r²SCAN+rVV10 predicts that the 1L-antimonene/VSe2 interface has an unrelaxed separation energy per unit area of 0.272 J m⁻², a height of the monolayer above the substrate surface of 3.39 Å, a contact work function of 5.19 eV and a vacuum level with the sheet relative to that without it of -0.448 eV.

r2SCAN meta-GGA gives YAgSn3 (space group Pbcm) a Sn 5p electron count per atom (filled states) of 2.7 and a DOS-weighted average of E − E_F over occupied Sn 5p states of -2.65 eV.

r2SCAN meta-GGA gives CaGaTaO5 (calcium gallium tantalum oxide) (space group C2/c) a magnitude of C_Q(Ga) of 12.8 MHz, a highest zero-field quadrupole resonance frequency of the Ga nuclei of 6.61 MHz, a Ta-site V_zz of 13.9 ×10²¹ V/m², an EFG asymmetry parameter η at the Ta site of 0.52, a magnitude of C_Q(Ta) of 1068 MHz and a highest zero-field quadrupole resonance frequency of the Ta nuclei of 223 MHz.

r²SCAN+rVV10 shifted to the HSE06 gap predicts that ZrP2O6F2 (space group P-3m1) has a zero-frequency electronic refractive index of 1.62, an ε_∞ of 2.64, an index of refraction n for 589 nm light of 1.64, a long-wavelength birefringence of 0.069, an optical birefringence at 589 nm of 0.074 and a reciprocal dispersive power of 53.

r²SCAN with independent particles and HSE06's gap gives Ta2O5 (space group Pmmn) (gap: HSE06, wavelength: 589, thickness: 500) a difference in optical absorption threshold between polarizations of 0.15 eV, an α(589 nm) of 0.00 per μm, a theoretical maximum solar cell efficiency for a film 500 nm thick of 0.0 %, an electronic contribution to the relative permittivity at the independent-particle level of 4.30 and a reciprocal dispersive power of 26.1. In the lab, Ta2O5 (phase not stated) shows an electronic permittivity of 4.84 (refractive index squared).

r2SCAN meta-GGA gives KGdO2 (potassium gadolinium oxide) (space group P6_3/mmc) a spacing between the uppermost valence band and the next one of like spin of 0.00 eV.

DFT (PBEsol) gives the La-Ag-Zn compound LaAg2Zn (space group R-3m) a volume of 21.8 Å³ per atom.

r²SCAN+U gives FeTiTaO6 (space group P42nm) a mean Fe on-site force constant of 220 N/m, a mean Ti on-site force constant of 290 N/m, a mean Ta on-site force constant of 421 N/m and a mean O on-site force constant of 215 N/m.